Calculated properties

DFT (r2SCAN) predicts that ZrTi3Ta4Si4 in I4mm has a unit cell volume (24 atoms) of 406.8 Å³.
r2SCAN+rVV10 predicts that CdIn2Cl2F2 in C2/m has a unit cell volume (Z = 2) of 318.8 Å³.
hybrid DFT (HSE06) gives Y2TaBiO8 in I-4m2 a unit cell volume of 361.3 Å³, a number of formula units Z of 2 and a volume per atom of 15.05 Å³.
hybrid DFT (HSE06) gives Li2NdAlO4 in I-42m a unit cell volume of 172.3 Å³ and a number of atoms in the cell of 16.
PBE+D3(BJ) predicts that BaO in P4/nmm has a unit cell volume of 81.32 Å³ and a number of atoms in the cell of 4.
DFT (r2SCAN) gives TiWMoIr in F-43m a unit cell volume of 243.5 Å³, a number of formula units Z of 4 and a volume per atom of 15.22 Å³.
DFT-PBEsol predicts that Sc8Co3Au3Cu2 in I4/mmm has a unit cell volume of 537.8 Å³, a number of atoms in the cell of 32 and a volume per atom of 16.80 Å³.
SevenNet-l3i5 (machine-learned potential) gives SrPd2Ga in P63/mmc a unit cell volume (Z = 2) of 178.3 Å³.
DFT-PBEsol gives Ga2Al3P5 in Cm a unit cell volume of 406.5 Å³ and a number of atoms in the cell of 20.
DFT (LDA) gives Sn3S2Se in P-3m1 a unit cell volume of 142.9 Å³ and a number of formula units Z of 1.
DFT (r2SCAN) predicts that Sc7In3N2 in I4/mmm has a unit cell volume of 466.3 Å³, a number of formula units Z of 2 and a volume per atom of 19.43 Å³.
DFT (r2SCAN) predicts that Hf8SbAs3 in Amm2 has a unit cell volume of 472.5 Å³ and a number of formula units Z of 2.
PBE+D3(BJ) predicts that W2MoTaS8 in P-6m2 has a unit cell volume of 212.4 Å³ and a number of formula units Z of 1.
DFT (r2SCAN) gives La3IrSn in Pnma a unit cell volume (Z = 4) of 620.2 Å³.
DFT (r2SCAN) gives ilmenite-type MnSnO3 in R-3 a unit cell volume (hexagonal axes) of 361.9 Å³, a number of atoms in the cell of 30 and a volume per atom of 12.06 Å³.
r2SCAN+U gives AlCrO3 in R-3 a unit cell volume (hexagonal axes) of 273.6 Å³ and a number of formula units Z of 6.